1. MgGeAs2 [I-42d]: GLLB-SC CBM effective mass 0.11 m_e
2. tetragonal Ga₃CuAs₂Se₂ [P4̄m2, #115]: r2SCAN CBM effective mass 0.06 m_e
3. RbCrS2 [R3m]: PBEsol CBM effective mass 0.83 m_e
4. Ag4SBr2 [P21/m]: r2SCAN+rVV10 CBM effective mass 0.43 m_e